Calculated properties

Within PBEsol+DMFT, a (110)-oriented IrCoAl₂ surface (P4/mmm, tetragonal) (8.3 Å film) is found to have a Sommerfeld parameter γ of 9.052 mJ/(mol K²).

Within PBEsol+DMFT, Ta₃Cr (Fm-3m, cubic) is found to have a Sommerfeld parameter γ of 13.036 mJ/(mol K²).

Within PBEsol+DMFT, CaRh₂Ge₂ (I4/mmm, tetragonal) is found to have a Sommerfeld parameter γ of 3.800 mJ/(mol K²).

Within PBEsol+DMFT, MgNi₂Ga (P4/mmm, tetragonal) is found to have a Sommerfeld parameter γ of 5.872 mJ/(mol K²).

Within PBEsol+DMFT, a (110)-oriented Co₄Pt surface (I4/m, tetragonal) (12.0 Å film) is found to have a Sommerfeld parameter γ of 102.90 mJ/(mol K²).

Within PBEsol+DMFT, TaRhCoPt (Pmmm, orthorhombic) (+0.5% uniaxial strain along [001]) is found to have a Sommerfeld parameter γ of 13.024 mJ/(mol K²).

Within PBEsol+DMFT, TiPt₂Al (Fm-3m, cubic) is found to have a Sommerfeld parameter γ of 8.100 mJ/(mol K²).

Zr3TiBi2P2 (P3m1) was studied in PBEsol+DMFT, where its Sommerfeld parameter γ equals 5.640 mJ/(mol K²).

Hf₂VSe₄Te₂ (P3m1, trigonal) was studied in PBEsol+DMFT, where its Sommerfeld parameter γ equals 20.619 mJ/(mol K²).

Hf₂PtNi (Amm2, orthorhombic) was studied in PBEsol+DMFT, where its Sommerfeld parameter γ equals 5.280 mJ/(mol K²).

Within PBEsol+DMFT, CoCuInBi (Pmn2₁, orthorhombic) is found to have a Sommerfeld parameter γ of 7.764 mJ/(mol K²).

Within PBEsol+DMFT, WCu2Co (R-3m) is found to have a Sommerfeld parameter γ of 48.36 mJ/(mol K²).

A slab cut parallel to the (0001) plane of RuIr₂Co₂ (about 10 Å thick (on the ordered crystal's own axes)) was studied in PBEsol+DMFT, where its Sommerfeld parameter γ equals 45.820 mJ/(mol K²).

Within PBEsol+DMFT, a (100)-oriented Sc₂FeAl₄Ge₂ surface (I4/mmm, tetragonal) (4.0 Å film) is found to have a Sommerfeld parameter γ of 45.360 mJ/(mol K²).

A15 niobium-tin (Nb3Sn) (Pm-3n, cubic) (-1% biaxial strain in the (110) plane) was studied in PBEsol+DMFT, where its Sommerfeld parameter γ equals 16.808 mJ/(mol K²). Experimentally, unstrained Nb3Sn (Pm-3n) has a Sommerfeld coefficient of 54 mJ/(mol K²) (sintered powder, in 52 kG field, extrapolated to 0 K).

CsCl-type iron monosilicide (FeSi) was studied in PBEsol+DMFT, where its Sommerfeld parameter γ equals 1.898 mJ/(mol K²). Experimentally, FeSi (cubic, P213) has a Sommerfeld coefficient of 5.1 mJ/(mol K²) (linear term below 0.1 K, from defect-induced carriers).

Within PBEsol+DMFT, a (001)-oriented WCr surface (Imma, orthorhombic) (17.0 Å film) is found to have a Sommerfeld parameter γ of 4.164 mJ/(mol K²).

WIr₂Co (P4/mmm, tetragonal) was studied in PBEsol+DMFT, where its Sommerfeld parameter γ equals 9.576 mJ/(mol K²).

IrNi₂ (I4/mmm, tetragonal) was studied in PBEsol+DMFT, where its Sommerfeld parameter γ equals 15.786 mJ/(mol K²).

TiTaO₄ (C2/m, monoclinic) was studied in PBEsol+DMFT, where its Sommerfeld parameter γ equals 18.150 mJ/(mol K²).

Within PBEsol+DMFT, IrCo8 (I4/mmm) is found to have a Sommerfeld parameter γ of 84.753 mJ/(mol K²).

Within PBEsol+DMFT, Hf₂TiAlC₄ (Pmmm, orthorhombic) is found to have a Sommerfeld parameter γ of 7.280 mJ/(mol K²).

Within PBEsol+DMFT, TiWGe2Si2 (F222) is found to have a Sommerfeld parameter γ of 4.620 mJ/(mol K²).

Within PBEsol+DMFT, L12 TiIr₃ (Pm-3m, cubic) (at 20 GPa) is found to have a Sommerfeld parameter γ of 6.352 mJ/(mol K²).

Ti2NbCo4Ag (P2/m) was studied in PBEsol+DMFT, where its Sommerfeld parameter γ equals 32.592 mJ/(mol K²).

Within PBEsol+DMFT, VPdS₂ (P-6m2, hexagonal) is found to have a Sommerfeld parameter γ of 8.512 mJ/(mol K²).

Within PBEsol+DMFT, a (001)-oriented CoNi₅ surface (P2/m, monoclinic) (18.0 Å film) is found to have a Sommerfeld parameter γ of 144.78 mJ/(mol K²).

Within PBEsol+DMFT, Ru₃Pt₂Ni (P3m1, trigonal) is found to have a Sommerfeld parameter γ of 24.228 mJ/(mol K²).

Ti₃Co₂Ir₃ (P-62m, hexagonal) was studied in PBEsol+DMFT, where its Sommerfeld parameter γ equals 18.496 mJ/(mol K²).

Within PBEsol+DMFT, VPdNi₂Ge₂ (P4mm, tetragonal) (at 15 GPa) is found to have a Sommerfeld parameter γ of 24.108 mJ/(mol K²).

The (001) surface of MgCo4Ge6 (I-42m) (4.3 Å film) was studied in PBEsol+DMFT, where its Sommerfeld parameter γ equals 36.84 mJ/(mol K²).

Within PBEsol+DMFT, NbVSSe₃ (P3m1, trigonal) is found to have a Sommerfeld parameter γ of 14.856 mJ/(mol K²).